Computed values

Within r2SCAN+rVV10, tetragonal Sr2Ca4Bi3O2 (I4/mmm) is found to have a calculated bandgap of 0.0 eV.

Al4GeHfO10 (Amm2) was studied in GGA-PBEsol (remark: without LO-TO splitting), where its highest phonon wavenumber at q = 0 (without LO–TO splitting) equals 867 1/cm.

a dimolybdenum boride contact on zinc oxide (000-1) was studied in r²SCAN, where its interfacial energy equals 1.01 J m-2.

Within r2SCAN+rVV10, trigonal Ca3PbSnAs2Se2 (P-3m1) is found to have a formation energy per atom of -1.4 eV/atom.

rhombohedral ordered SrTe0.25S0.75 (R-3m) (at 300 kelvin) was studied in r2SCAN+rVV10, where its a-axis phonon thermal conductivity κ_ph equals 5.1 W m-1 K-1, its κ_lat (b axis) equals 5.1 W m-1 K-1 and its c-axis lattice thermal conductivity equals 4.8 W m-1 K-1.

Within HSE06 + SOC, p-type transport in trigonal ordered MgTe0.5Se0.5 (P3m1) is found to have an absolute Seebeck coefficient S(T = 900 K) at doping level N = 1e+18 cm⁻³ of 618 μV/K, an absolute Seebeck coefficient S(T = 900 K) at doping level N = 1e+19 cm⁻³ of 420 μV/K, an absolute Seebeck coefficient S(T = 900 K) at doping level N = 1e+20 cm⁻³ of 227 μV/K and an absolute Seebeck coefficient S(T = 900 K) at doping level N = 1e+21 cm⁻³ of 85 μV/K.

Within r²SCAN, tetragonal manganese bismuthide (P4/mmm) is found to have a magnetic moment per atom of 0.0 μ_B/atom. In the lab, MnBi (P63/mmc) shows a saturation moment per atom of 1.98 μB (0 K).

monoclinic scandium sesquisulfide (C2/m) (under uniaxial strain of -2.25% in the [010] direction) was studied in GGA-PBEsol, where its lowest zone-center optical phonon frequency (negative if imaginary) equals 81.97 1/cm.

Within r2SCAN+rVV10, monoclinic Mn2PtS6 (C2/m) is found to have a Mn RMS displacement per axis at 0 K of 0.042 Å, a Pt RMS displacement per axis at 0 K of 0.029 Å and a S RMS displacement per axis at 0 K of 0.048 Å.

orthorhombic Cu2HgGeSe2S2 (Fmm2) was studied in r²SCAN, where its m_e* along c equals 0.090 mₑ, its conduction-band effective mass along b equals 0.095 mₑ and its effective electron mass in the a direction equals 0.12 mₑ.

Within BEEF-vdW, tetragonal AgAl2AsSe2 (I-4m2) is found to have a lowest zone-center optical phonon frequency (negative if imaginary) of 34.71 1/cm.

orthorhombic CN2OS2 (P212121) was studied in LAK (remark: doubtful), where its hole effective mass (harmonic mean over directions) equals 5.577 mₑ.